InMo3Se3 in P63/m by HSE06+SOC → a-axis electrical conductivity per relaxation time σ/τ of the undoped material at 300 K 0.43 ×10¹⁸ per Ω m s, a-axis electrical conductivity per relaxation time σ/τ of the undoped material at 600 K 0.41 ×10¹⁸ per Ω m s, a-axis electrical conductivity per relaxation time σ/τ of the undoped material at 900 K 0.43 ×10¹⁸ per Ω m s, conductivity-to-relaxation-time ratio (undoped, c direction, 300 K) 200 ×10¹⁸ per Ω m s, conductivity-to-relaxation-time ratio (undoped, c direction, 600 K) 220 ×10¹⁸ per Ω m s, conductivity-to-relaxation-time ratio (undoped, c direction, 900 K) 230 ×10¹⁸ per Ω m s
Ga2AgAsSe2 in I-4m2 by r2SCAN+SOC (remark: The undoped crystal's own electrons and holes change the coefficient by 10 μV/K or more up to 10¹⁹ per cm³ at 600 K and up to 10¹⁹ at 900 K, and the second set's often at heavier doping and lower temperature too. Those values, of which some even have their sign reversed, hang on the gap, and on giving electrons and holes the same relaxation time. r2SCAN usually makes a gap too narrow. HSE06 gives these bands a gap of 0.84 eV) → undoped electrical conductivity over relaxation time at 300 K 0.0014 ×10¹⁸ per Ω m s, undoped electrical conductivity over relaxation time at 600 K 0.12 ×10¹⁸ per Ω m s, undoped electrical conductivity over relaxation time at 900 K 0.69 ×10¹⁸ per Ω m s
BiOS in I4/mmm by HSE06+SOC → a-axis electrical conductivity per relaxation time σ/τ of the undoped material at 600 K 0.0028 ×10¹⁸ per Ω m s, a-axis electrical conductivity per relaxation time σ/τ of the undoped material at 900 K 0.088 ×10¹⁸ per Ω m s, conductivity-to-relaxation-time ratio (undoped, c direction, 600 K) 0.00065 ×10¹⁸ per Ω m s, conductivity-to-relaxation-time ratio (undoped, c direction, 900 K) 0.022 ×10¹⁸ per Ω m s
Co2ZnSe4 in Fd-3m by r2SCAN+SOC (remark: The undoped crystal's own electrons and holes change the coefficient by 10 μV/K or more up to 10¹⁸ per cm³ at 300 K, up to 10²⁰ at 600 K and up to 10²⁰ at 900 K, and the second set's often at heavier doping and lower temperature too. Those values, of which some even have their sign reversed, hang on the gap, and on giving electrons and holes the same relaxation time. r2SCAN usually makes a gap too narrow. HSE06 gives these bands a gap of 0.91 eV) → undoped electrical conductivity over relaxation time at 300 K 0.0073 ×10¹⁸ per Ω m s, undoped electrical conductivity over relaxation time at 600 K 0.52 ×10¹⁸ per Ω m s, undoped electrical conductivity over relaxation time at 900 K 2.7 ×10¹⁸ per Ω m s
Ca3Ge2As4 in P21/c by HSE → undoped electrical conductivity over relaxation time at 600 K 4.1e-05 ×10¹⁸ per Ω m s, undoped electrical conductivity over relaxation time at 900 K 0.0038 ×10¹⁸ per Ω m s
Rh2MoO6 in P42/mnm by HSE06+SOC → undoped electrical conductivity over relaxation time at 600 K 0.024 ×10¹⁸ per Ω m s, undoped electrical conductivity over relaxation time at 900 K 0.31 ×10¹⁸ per Ω m s
SnSbBS4 in P21 by r2SCAN+SOC → undoped electrical conductivity over relaxation time at 900 K 0.00013 ×10¹⁸ per Ω m s
HfZr3S8 in R-3m by HSE06+SOC → a-axis electrical conductivity per relaxation time σ/τ of the undoped material at 900 K 0.00076 ×10¹⁸ per Ω m s, conductivity-to-relaxation-time ratio (undoped, c direction, 900 K) 0.00076 ×10¹⁸ per Ω m s
Al2Te5 in C2/m by HSE06+SOC → undoped electrical conductivity over relaxation time at 900 K 0.0018 ×10¹⁸ per Ω m s
ordered Cd0.8Zn0.2O in I4 by HSE06+SOC → undoped electrical conductivity over relaxation time at 600 K 0.00049 ×10¹⁸ per Ω m s, undoped electrical conductivity over relaxation time at 900 K 0.027 ×10¹⁸ per Ω m s
Al2BaTe4 in P4/nbm by r2SCAN+SOC → undoped electrical conductivity over relaxation time at 900 K 0.00011 ×10¹⁸ per Ω m s
ordered CdTe0.8S0.2 in R3m by r2SCAN+SOC (remark: The undoped crystal's own electrons and holes change the coefficient by 10 μV/K or more up to 10¹⁸ per cm³ at 600 K and up to 10¹⁹ at 900 K, and the second set's often at heavier doping and lower temperature too. Those values hang on the gap, and on giving electrons and holes the same relaxation time. r2SCAN usually makes a gap too narrow. HSE06 gives these bands a gap of 0.84 eV) → undoped electrical conductivity over relaxation time at 300 K 6.8e-05 ×10¹⁸ per Ω m s, undoped electrical conductivity over relaxation time at 600 K 0.019 ×10¹⁸ per Ω m s, undoped electrical conductivity over relaxation time at 900 K 0.16 ×10¹⁸ per Ω m s